{"formula": "t-hafnium(IV) oxide", "case": "Nb incorporated on the Hf sublattice", "xc": "HSE06", "emission width at 300 K (hole capture at charge 0) [eV]": 0.69}
{"formula": "La2Cu3Ga4Sn", "sg": "P-4m2, no. 115", "xc": "r2SCAN", "colour CIELAB (L*)": 79, "colour CIELAB (a*)": 1, "colour CIELAB (b*)": 1, "colour CIELAB (C*)": 1}
{"formula": "CoTi6N3", "sg": "P21/m, no. 11", "xc": "r2SCAN", "states at the Fermi level per eV per atom of its element (Co 3d)": 0.54, "states at the Fermi level per eV per atom of its element (Ti 3d)": 0.64, "states at the Fermi level per eV per atom of its element (N 2p)": 0.052}
{"formula": "RbYMo2O8", "sg": "P-3m1, no. 164", "xc": "r2SCAN", "mean Bader charge (Rb) [e]": 0.90, "mean Bader charge (Y) [e]": 2.34, "mean Bader charge (Mo) [e]": 2.74, "mean Bader charge (O) [e]": -1.09}
{"formula": "Pb4Eu3BiO14", "sg": "R-3m, no. 166", "xc": "r2SCAN", "energy above hull [meV/atom]": 3, "cohesive energy [eV/atom]": 4.53, "density [g/cm³]": 9.03, "formation energy with spin-orbit coupling [eV/atom]": -1.748}
{"formula": "Y3Cu2Ga9", "sg": "Immm, no. 71", "xc": "r2SCAN", "electrons per atom (filled shells, Ga 4p)": 2.2, "band centre from the Fermi level (filled shells, Ga 4p) [eV]": -3.72}
{"formula": "Eu2ScMoO6", "sg": "P21/c, no. 14", "xc": "HSE06", "sizes of the largest moments within atomic spheres (Eu) [μB]": 6.37, "sizes of the largest moments within atomic spheres (Mo) [μB]": 1.06}
{"formula": "La3Zn2Ga9", "sg": "Immm, no. 71", "xc": "r2SCAN", "mean Bader basin volume (La) [Å³]": 22.6, "mean Bader basin volume (Zn) [Å³]": 17.4, "mean Bader basin volume (Ga) [Å³]": 20.0}
{"formula": "SrSc2O4", "sg": "Cmcm", "xc": "r2SCAN", "shear modulus [GPa]": 86, "Young's modulus [GPa]": 217}
{"formula": "Fe9Mo3Co2", "sg": "Amm2, no. 38", "case": "at a pressure of 15 GPa", "xc": "r2SCAN", "remark": "doubtful", "density of states within about 0.4 eV of the Fermi level [states/eV per atom]": 0.621, "spin polarisation near the Fermi level [%]": 5.17, "largest spin moment on one atom [μB]": 2.967}
{"formula": "AuI (aurous iodide)", "sg": "P42/ncm, no. 138", "xc": "HSE06+D3", "computed least direct gap [eV]": 2.79}
{"formula": "Rb2HfCl2Br4", "sg": "C2/m, no. 12", "xc": "HSE06+BSE", "binding energy of the lowest direct exciton [eV]": 1.506, "energy of the lowest bright exciton [eV]": 3.103, "refractive index at 589 nm with excitons": 1.966}
{"formula": "full-Heusler HfNi2Sn", "sg": "Fm-3m", "case": "(110) surface, 8.8 Å film", "xc": "PBEsol", "surface energy [J/m²]": 1.69}
{"formula": "CsTlTiCl6", "sg": "P312, no. 149", "xc": "r2SCAN+rVV10", "distance to the next valence band [eV]": 0.52}
{"formula": "Mo2C(010) on c-BN(110)", "xc": "r2SCAN+rVV10", "shortest distance across [Å]": 1.74, "interface dipole [eV]": -1.04}
{"formula": "Sc4MgAg5", "sg": "P4/mmm", "xc": "r2SCAN", "shear modulus [GPa]": 33.6, "Young's modulus [GPa]": 88.8, "Poisson ratio": 0.32, "density [g/cm³]": 6.30, "hydrostatic bulk modulus [GPa]": 83.7, "universal anisotropy index": 1.2}
{"formula": "MgNi2O4", "sg": "Cm, no. 8", "xc": "r2SCAN+U", "energy above hull [meV/atom]": 44, "density [g/cm³]": 4.92}
{"formula": "Cu2ZnCl4", "sg": "P-42m", "xc": "LDA", "hole mass (harmonic mean over directions) [m_e]": 1.472, "shear modulus (Hill average) [GPa]": 10.82, "Young's modulus (Hill average) [GPa]": 29.54, "elastic constant C11 [GPa]": 45.17, "elastic constant C12 [GPa]": 30.07, "elastic constant C13 [GPa]": 34.07}
{"formula": "TaNb3Pt", "sg": "Cmmm, no. 65", "xc": "r2SCAN+D3(BJ)", "formation energy [eV per atom]": -0.25}
{"formula": "AuIn3O6", "sg": "P-1, no. 2", "xc": "r2SCAN", "mean phonon frequency (Au) [cm-1]": 161, "mean phonon frequency (In) [cm-1]": 166, "mean phonon frequency (O) [cm-1]": 438}
{"formula": "V2Se3S", "sg": "Pm", "xc": "r2SCAN+rVV10", "magnetic moment [μB per atom]": 0.36}
{"formula": "CaAg2Sn3", "sg": "Immm", "xc": "r2SCAN", "electrons per atom (filled shells, Ag 4d)": 9.8, "band centre from the Fermi level (filled shells, Ag 4d) [eV]": -5.22, "electrons per atom (filled shells, Sn 5s)": 1.7, "band centre from the Fermi level (filled shells, Sn 5s) [eV]": -7.13, "electrons per atom (filled shells, Sn 5p)": 2.9, "band centre from the Fermi level (filled shells, Sn 5p) [eV]": -2.96}
{"formula": "LiAm2Br6", "sg": "C2/m, no. 12", "xc": "r2SCAN+rVV10", "volume [Å³ per atom]": 31.8}
{"formula": "Fm-3m CeO2(111) on P63/mmc BN(0001)", "xc": "r2SCAN+rVV10", "work of separation [J/m²]": 0.365, "shortest distance across [Å]": 1.56, "interface dipole [eV]": -0.674}